## La2Sc4Bi2S (space group Cm)
r2SCAN meta-GGA results
conventional cell volume: 489.7 Å³
number of formula units Z: 2

## orthorhombic sodium germanate (Na2GeO3) (space group Cmc21)
r2SCAN meta-GGA results
volume of the conventional unit cell (24 atoms): 329.8 Å³
volume per atom: 13.74 Å³

## Fr2HgF2Cl2 (space group I4/mmm)
PET-MAD-S 1.6 (machine-learned potential) results
unit cell volume: 397.1 Å³
number of formula units Z: 2

## cubic InCs2SbI6 (space group Fm-3m)
r²SCAN+rVV10 results
conventional cell volume: 1852 Å³
number of atoms in the cell: 40
volume per atom: 46.29 Å³